Calculated properties

We ran r2SCAN meta-GGA on La2PtAl6Si4 (R-3m) and found that its electrons per atom (filled shells, Al 3p) is 1.9, its band centre from the Fermi level (filled shells, Al 3p) is -4.30 eV, its electrons per atom (filled shells, Si 3p) is 3.1 and its band centre from the Fermi level (filled shells, Si 3p) is -3.04 eV. We ran r2SCAN meta-GGA on Y3Pd2Ga7 (Cmmm) and found that its mean Bader basin volume (Y) is 16.1 Å³, its mean Bader basin volume (Pd) is 22.8 Å³ and its mean Bader basin volume (Ga) is 19.7 Å³. Measurements on Mg2TiO4 (Fd-3m) find a linear thermal expansion coefficient of 10.1 10⁻⁶/K (298 to 773 K). When Mg2TiO4 (P4_122) is calculated with r2SCAN meta-GGA, the share of the positive part of the expansion at 300 K that modes with a negative Grüneisen parameter cancel, by r2SCAN is 0.00 %, the mean linear thermal expansion at 300 K in the full quasi-harmonic approximation by r2SCAN is 7.9 10⁻⁶/K and the mismatch between 5 × 10⁻⁶/K and the mean linear thermal expansion from 300 to 1000 K by r2SCAN is 4.61 10⁻⁶/K. We ran r2SCAN meta-GGA on Zr2Cu2Ga3 (Cmcm) and found that its shear modulus is 77 GPa and its Young's modulus is 192 GPa. When YCoIr (Imma) is calculated with r2SCAN meta-GGA, the absorption of a small sphere in water (400 to 700 nm) is 13 μm²/μm³ and the absorption of a small sphere in water (700 to 1350 nm) is 4.1 μm²/μm³. When CsNaFeO3 (Cmcm) is calculated with r2SCAN+U, the energy above hull is 59 meV/atom and the density is 4.71 g/cm³. When LaRuCu (Imma) is calculated with r2SCAN meta-GGA, the states at the Fermi level per eV per atom of its element (La 5d) is 0.56, the states at the Fermi level per eV per atom of its element (La 4f) is 0.082, the states at the Fermi level per eV per atom of its element (Ru 4d) is 0.97 and the states at the Fermi level per eV per atom of its element (Cu 3d) is 0.10. We ran r2SCAN meta-GGA on LaYRhPt (Amm2) and found that its unscreened plasma energy of free electrons is 3.98 eV, its least unscreened plasma energy over polarisations is 3.35 eV, its lowest plasmon is 11.55 eV, its sunlight absorbed by an opaque piece is 45 %, its daylight through a 10 nm film is 23 % and its width of hyperbolic range is 0.00 eV.